Calculated properties

Task: estimate the DFT (r2SCAN) result for Na₂Au₂Si [C2/c, #15].
Answer: density of states at the Fermi energy including spin-orbit interaction 0.26 per eV per atom

Q: What does DFT (r2SCAN) give for Sc4Ir2Ga [R-3m]?
A: The density of states at the Fermi energy including spin-orbit interaction is 0.51 per eV per atom.

Q: What does DFT (r2SCAN) give for MgHf₃Ru₄ [P4/mmm, #123]?
A: The density of states at the Fermi energy including spin-orbit interaction is 0.41 per eV per atom and the cohesive energy per atom with spin-orbit coupling (SOC) is 6.18 eV per atom.

Task: estimate the DFT (r2SCAN) result for BaSrCu₃CmO₇ [Pmm2, #25].
Answer: density of states at the Fermi energy including spin-orbit interaction 0.28 per eV per atom

Q: What does DFT (r2SCAN) give for Pt₇InP₂ [I4/mmm, #139]?
A: The density of states at the Fermi energy including spin-orbit interaction is 0.25 per eV per atom.

Q: What does DFT (r2SCAN) give for Pu2Rh3Si [R-3m]?
A: The density of states at the Fermi energy including spin-orbit interaction is 0.75 per eV per atom.

Task: estimate the DFT (r2SCAN) result for Ca₄AmN₅ [I4/m, #87].
Answer: density of states at the Fermi energy including spin-orbit interaction 0.27 per eV per atom

Q: What does DFT (r2SCAN) give for Ti₈Sn₂Sb [C2/m, #12]?
A: The density of states at the Fermi energy including spin-orbit interaction is 0.56 per eV per atom.